Computed values

compound & symmetry & theory & volume of the unit cell [Å³] & number of formula units Z \\
\hline
InScN2 & P3m1 & PET-MAD-S 1.6 (machine-learned potential) & 59.86 & 1 \\